DFT results

We ran PBEsol+D3(BJ) on zinc-blende boron phosphide and found that its unit cell volume is 90.45 Å³ and its number of formula units Z is 4.
When ThMn2B2 (I4/mmm) is calculated with r2SCAN, the cell volume V (10 atoms) is 136.8 Å³.
We ran PET-OMAD-S (machine-learned potential) on Ga2PCl (R-3m) and found that its unit cell volume (hexagonal axes) is 232.4 Å³ and its number of formula units Z is 3.
We ran SevenNet-l3i5 (machine-learned potential) on NbTi₃Si₄ (Pm) and found that its volume of the unit cell (Z = 1) is 120.5 Å³.
When Ca2ScCu9 (C2/m) is calculated with r2SCAN+D3(BJ)-ATM, the cell volume (Z = 2) is 358.8 Å³ and the volume per atom is 14.95 Å³.
When Ag₂FeCuSb₂O₈ (P-4) is calculated with HSE06 (remark: doubtful: it relaxed to a cell whose proportions differ from the given one's by over 8%), the unit-cell volume (Z = 1) is 224.4 Å³.
When KYbP₂O₇·2H₂O (P2₁/c) is calculated with r2SCAN, the unit-cell volume (68 atoms) is 797.6 Å³.
When copper diselenide (CuSe₂) (Pnnm) is calculated with PBE, the unit cell volume is 119.9 Å³ and the number of atoms in the cell is 6.